## O (Pnnm, No. 58)
r²SCAN+D3(BJ) results
cell volume V (24 atoms): 288.0 Å³

## NaNO2 (Imm2)
PBEsol results
cell volume: 107.0 Å³
number of formula units Z: 2
volume per atom: 13.37 Å³

## D03 Mg3La
r²SCAN-L results
cell volume (Z = 4): 411.8 Å³

## LaHg3Al (I4mm, No. 107)
r²SCAN+SOC results
unit cell volume (Z = 2): 238.2 Å³
volume per atom: 23.82 Å³

## Ga5N2AsSb2 (I-4m2, No. 119)
r2SCAN results
unit cell volume: 393.1 Å³
number of formula units Z: 2
volume per atom: 19.66 Å³

## Mg4Nb2O9 (P6_3/m, No. 176)
SevenNet-l3i5+D3(BJ) (machine-learned potential) results
cell volume (30 atoms): 335.0 Å³

## La3Mn2O7 (I4/mmm)
r2SCAN results
unit-cell volume (24 atoms): 317.3 Å³
volume per atom: 13.22 Å³

## Mg2Zn2SiN4 (Pbca, No. 61)
r2SCAN results
unit cell volume (Z = 8): 828.0 Å³

## Ru4Ta5O18 (P4_2/mnm, No. 136)
r2SCAN results
conventional cell volume: 606.4 Å³
number of formula units Z: 2
volume per atom: 11.23 Å³

## IrAl7 (Cmmm, No. 65)
PBEsol results
cell volume V: 241.5 Å³
number of atoms in the cell: 16
volume per atom: 15.09 Å³

## Ti10CoSnSb4 (I422, No. 97)
r2SCAN results
unit cell volume: 572.2 Å³
number of formula units Z: 2

## Ca8CoNi3 (Pm, No. 6)
PBEsol results
unit cell volume (12 atoms): 333.9 Å³

## Mo3Ag (Pm-3m, No. 221)
r2SCAN results
unit cell volume: 63.02 Å³
number of formula units Z: 1
volume per atom: 15.76 Å³

## Cu6SnWS8 (F-43m, No. 216)
r2SCAN results
unit cell volume (64 atoms): 1262 Å³

## Te2SiO6 (P21/c)
LDA results
unit cell volume (Z = 2): 234.0 Å³
volume per atom: 13.00 Å³

## ZrTaS3 (P6_322, No. 182)
r2SCAN results
unit cell volume (Z = 4): 391.6 Å³